Q: What does GFN1-xTB (tight binding) give for HfTi3S8 (C2/m)?
A: The volume of the conventional unit cell (24 atoms) is 443.5 Å³.

Task: estimate the PBEsol result for CuAl3 (P4/mmm).
Answer: volume of the conventional unit cell 58.72 Å³, number of atoms in the cell 4 and volume per atom 14.68 Å³

Task: estimate the HSE12 result for Lu4C2SSe (P-6m2).
Answer: volume of the conventional unit cell (8 atoms) 146.1 Å³

Task: estimate the r2SCAN result for monoclinic NaNiO2.
Answer: volume of the conventional unit cell (Z = 2) 78.00 Å³